First-principles data

| Compound | Space group | System | Theory | Remark | Result |
|---|---|---|---|---|---|
| CaY4Cu5 | P4/mmm | - | DFT (r2SCAN) | - | nearest neighbours (Y–Cu) 2.92 Å; nearest neighbours (Ca–Cu) 3.14 Å |
| melt-quenched amorphous PSe (atomic ratio P:Se = 14:86) | - | - | DFT (r2SCAN) | a learned potential made the glass | static dielectric constant 9.194 |
| As2O5 | P212121 | Mn on As's site, site 4a at 0.12 0.03 0.28, in equilibrium with the phases into which the crystal would decompose | r²SCAN with HSE06 band edges | - | formation energy with Fermi level in mid gap 2.20 eV |
| rhombohedral La2Mg16Al | R3m, rhombohedral | - | DFT (r2SCAN) | - | energy of formation -0.09 eV/atom |
| monoclinic Rb2H2S | C2/c, monoclinic | - | DFT (LDA) | - | theoretical smallest direct gap 3.321 eV |
| orthorhombic Rb2SnBr4 | Cmmm, orthorhombic | - | r²SCAN+rVV10 | - | volume 43.3 Å³/atom |
| cubic Pt7Ni | Fm-3m, cubic | - | r²SCAN+SOC | doubtful | density of states within about 0.2 eV of the Fermi level 1.422 states/eV per atom |
| tetragonal Sc4AgZn3 | P4/mmm, tetragonal | - | DFT (r2SCAN) | - | shear modulus 45.0 GPa; Young's modulus 114 GPa; Poisson ratio 0.27; density 5.33 g/cm³; hydrostatic bulk modulus 83.8 GPa; universal anisotropy index 1.3 |